Simulation summary

Task: estimate the r2SCAN+U+rVV10 result for KMoOCl4 (#14).
Answer: minimum molybdenum–oxygen bond distance d_min 1.66 Å, minimum molybdenum–chlorine bond distance d_min 2.36 Å, minimum potassium–oxygen bond distance d_min 2.88 Å and minimum potassium–chlorine bond distance d_min 3.15 Å